crystal & symmetry & case & method & remark & result \\
\hline
CdZnSeTe & P3m1 & - & DFT (PBEsol) & - & atomic volume 28.0 Å³ per atom \\
tetragonal NaBiS$_2$ & I4$_1$/amd & [110] axis strained uniaxially by +0.5% & MACE-MPA-0 (machine-learned potential) & - & atomic volume 24.1 Å³ per atom \\
monoclinic MgCd$_2$O$_3$ & Cc & - & r2SCAN meta-GGA & - & m$_e$* (15° from [100]) 0.22 m_0; electron effective mass along the b axis 0.23 m_0; electron m* at 15° relative to the a–b plane normal 0.23 m_0 \\
CeAg2CuCl8 & #2 & - & r2SCAN+rVV10 shifted to the HSE06 gap & - & calculated E$_{onset}$ − E$_g$ 0.02 eV; photon energy hν at the 10 per micron onset of direct absorption 1.64 eV; direct-transition absorption coefficient α(589 nm) 29 per μm; photovoltaic efficiency limit of a 0.5 μm film from direct optical transitions 29.9 % \\
monoclinic Cu$_2$C$_5$NH$_4$SBr & Pc & - & r2SCAN meta-GGA & - & effective mass of electrons 2.40 m_0 \\
triclinic Ag$_3$TeS & P$\bar{1}$ & - & r2SCAN meta-GGA & - & bulk modulus B$_0$ 30 GPa \\
tetragonal Nb$_2$Ge & I4/mcm & - & r2SCAN meta-GGA & - & real part of the dielectric function at 633 nm -0.27; dielectric loss factor ε″ at 633 nm wavelength 26 \\
Ba2WO4 & I4/mmm & - & SevenNet-l3i5 (machine-learned potential) & doubtful: it relaxed to a cell whose proportions differ from the given one's by over 8% & min. optical phonon freq. at Γ (imag. as negative) 73.13 cm^-1 \\
tetragonal TaNbCo$_2$Si$_2$ & P$\bar{4}$m2 & - & HSE06 hybrid DFT & - & calculated electronic band gap 1.71 eV \\
tetragonal CsCuF$_4$ & I4/mcm & - & r2SCAN meta-GGA & has imaginary modes & ion-clamped dielectric constant 2.31; real part of the refractive index 1.52; Δn 0.101; electronic zero-frequency reflectivity R(0) 0.043; electronic part of the polarisability (α$_{el}$) 8.58 Å³ per formula unit; highest polar longitudinal optical phonon frequency 711 cm^-1 \\
hexagonal ScZrCu$_4$Ga$_2$(11$\bar{2}$0) surface & P$\bar{6}$m2 & 6.2 Å thick & BEEF-vdW & doubtful: it includes the strain energy of another functional's geometry & surface formation energy 1.50 J m-2 \\
rhombohedral Li$_3$Tb$_3$ZrS$_8$ & R$\bar{3}$m & - & r2SCAN shifted to the HSE06 gap & 4f levels left out & calculated E$_{onset}$ − E$_g$ 0.41 eV; photon energy hν at the 10 per micron onset of direct absorption 3.45 eV; direct-transition absorption coefficient α(589 nm) 0.00 per μm; photovoltaic efficiency limit of a 0.5 μm film from direct optical transitions 6.5 % \\